First-principles data

Compound  Space group  Functional  Result
Ga2Al3PAs4  Imm2  GFN1-xTB (tight binding)  unit cell volume (20 atoms) 446.9 Å³; volume per atom 22.35 Å³
Na2RaSiO4  P21/m, no. 11  r2SCAN  unit cell volume (16 atoms) 242.2 Å³